Formula; Symmetry; Method; Result
CsAgRhF6; P312; r2SCAN; "F 2p electron count per atom (filled states) 5.6; fluorine 2p band centre (filled states only, valence band top at zero) -3.96 eV"
BaIrIn5; P4/mmm; r2SCAN; "Ba 5p electron count per atom (filled states) 5.9; occupied Ba 5p band centre relative to EF -13.16 eV; Ir 5d electron count per atom (filled states) 8.2; occupied Ir 5d band centre relative to EF -2.32 eV; In 5s electron count per atom (filled states) 1.3; occupied In 5s band centre relative to EF -5.17 eV"
TiIrCuZn; F-43m; r2SCAN; "Zn 3d electron count per atom (filled states) 10; occupied Zn 3d band centre relative to EF -7.39 eV"
Ta3Mo2Ir; Cmmm; r2SCAN; "Ta 5d electron count per atom (filled states) 3.8; occupied Ta 5d band centre relative to EF -2.83 eV; Mo 4d electron count per atom (filled states) 5.4; occupied Mo 4d band centre relative to EF -2.35 eV; Ir 5d electron count per atom (filled states) 7.8; occupied Ir 5d band centre relative to EF -3.91 eV"
Ca2PbI6; R-3m; r²SCAN+rVV10; "Pb 6s electron count per atom (filled states) 2.0; lead 6s band centre (filled states only, valence band top at zero) -6.75 eV; Pb 6p electron count per atom (filled states) 1.6; I 5p electron count per atom (filled states) 5.5; iodine 5p band centre (filled states only, valence band top at zero) -1.57 eV"
kieserite-type MnSeO4·H2O; -; r²SCAN+U; "O 2p electron count per atom (filled states) 5.0; oxygen 2p band centre (filled states only, valence band top at zero) -4.09 eV"
C12H4N2S2; P-1; r²SCAN+rVV10; "C 2p electron count per atom (filled states) 2.6; carbon 2p band centre (filled states only, valence band top at zero) -5.70 eV; H 1s electron count per atom (filled states) 0.7; hydrogen 1s band centre (filled states only, valence band top at zero) -7.10 eV; N 2p electron count per atom (filled states) 3.5; nitrogen 2p band centre (filled states only, valence band top at zero) -4.61 eV"
TlFe(PO4)2; C2/m; r²SCAN+U; "Tl 6s electron count per atom (filled states) 0.8; thallium 6s band centre (filled states only, valence band top at zero) -6.23 eV; Tl 6p electron count per atom (filled states) 0.7; thallium 6p band centre (filled states only, valence band top at zero) -4.56 eV; Fe 3d electron count per atom (filled states) 5.6; iron 3d band centre (filled states only, valence band top at zero) -5.92 eV"
Cu13Zn3; P-6m2; r2SCAN; "Cu 3d electron count per atom (filled states) 9.8; occupied Cu 3d band centre relative to EF -3.16 eV; Zn 3d electron count per atom (filled states) 10; occupied Zn 3d band centre relative to EF -7.70 eV"
La2YSb3; C2/m; r²SCAN+rVV10; "Sb 5p electron count per atom (filled states) 3.8; occupied Sb 5p band centre relative to EF -1.82 eV"
Li2CoSnO4; C2; r²SCAN+U; "O 2p electron count per atom (filled states) 5.2; oxygen 2p band centre (filled states only, valence band top at zero) -3.17 eV"
Ba3Si23; Pm-3n; r2SCAN; "Ba 5p electron count per atom (filled states) 6.0; occupied Ba 5p band centre relative to EF -14.63 eV; Si 3p electron count per atom (filled states) 2.9; occupied Si 3p band centre relative to EF -4.57 eV"
LaSc2MgCu4; R-3m; r2SCAN; "Cu 3d electron count per atom (filled states) 9.7; occupied Cu 3d band centre relative to EF -3.25 eV"
CePtBi; F-43m; r²SCAN+rVV10; "Ce 5d electron count per atom (filled states) 2.2; cerium 5d band centre (filled states only, valence band top at zero) -2.78 eV; Ce 4f electron count per atom (filled states) 1.2; cerium 4f band centre (filled states only, valence band top at zero) -0.37 eV; Pt 5d electron count per atom (filled states) 8.9; platinum 5d band centre (filled states only, valence band top at zero) -3.50 eV"
V15Cr; Cmmm; r2SCAN; "V 3d electron count per atom (filled states) 4.0; occupied V 3d band centre relative to EF -1.44 eV; Cr 3d electron count per atom (filled states) 5.3; occupied Cr 3d band centre relative to EF -1.52 eV"
RbSnSb; R3m; r²SCAN+rVV10; "Rb 4p electron count per atom (filled states) 6.0; rubidium 4p band centre (filled states only, valence band top at zero) -12.42 eV; Sn 5s electron count per atom (filled states) 1.6; tin 5s band centre (filled states only, valence band top at zero) -6.87 eV; Sn 5p electron count per atom (filled states) 2.6; tin 5p band centre (filled states only, valence band top at zero) -2.43 eV"
CaCu4Ag; F-43m; r2SCAN; "Cu 3d electron count per atom (filled states) 9.8; occupied Cu 3d band centre relative to EF -3.07 eV; Ag 4d electron count per atom (filled states) 9.9; occupied Ag 4d band centre relative to EF -5.08 eV"
Cr4As3P; Pmm2; r2SCAN; "P 3p electron count per atom (filled states) 3.9; occupied P 3p band centre relative to EF -3.90 eV"
EuSnBr4; R-3m; r²SCAN+rVV10; "Br 4p electron count per atom (filled states) 5.3; occupied Br 4p band centre relative to EF -4.54 eV"
K3CaMg2H9; P-3m1; r2SCAN; "K 3p electron count per atom (filled states) 6.0; potassium 3p band centre (filled states only, valence band top at zero) -12.75 eV; H 1s electron count per atom (filled states) 1.6; hydrogen 1s band centre (filled states only, valence band top at zero) -1.34 eV"
CoIrSb6; C2/m; r2SCAN; "Sb 5p electron count per atom (filled states) 3.3; antimony 5p band centre (filled states only, valence band top at zero) -3.45 eV"
SrZnSi; P6_3/mmc; r2SCAN; "Zn 3d electron count per atom (filled states) 10; occupied Zn 3d band centre relative to EF -7.60 eV; Si 3p electron count per atom (filled states) 4.2; occupied Si 3p band centre relative to EF -2.07 eV"
Bi2AlSe4Br; C2/m; r²SCAN+rVV10; "Bi 6s electron count per atom (filled states) 1.9; bismuth 6s band centre (filled states only, valence band top at zero) -10.15 eV; Bi 6p electron count per atom (filled states) 2.3; Al 3p electron count per atom (filled states) 1.8; Se 4p electron count per atom (filled states) 4.5; selenium 4p band centre (filled states only, valence band top at zero) -2.32 eV"
PtSe4; P2_1/c; r²SCAN+rVV10; "Pt 5d electron count per atom (filled states) 8.4; occupied Pt 5d band centre relative to EF -4.59 eV; Se 4p electron count per atom (filled states) 4.2; occupied Se 4p band centre relative to EF -3.84 eV"